{"formula": "alpha-quartz silica", "sg": "#154", "case": "S(O)-Hᵢ pair", "xc": "HSE", "remark": "shallow levels aren't counted", "lowest stable charge state q_min [e]": -1}
{"formula": "gallium nitride (GaN)", "case": "Fe(Ga)-Fᵢ pair", "xc": "HSE", "remark": "Fe_Ga–F_i can rearrange into a lower defect; shallow levels aren't counted", "lowest stable charge state q_min [e]": -1}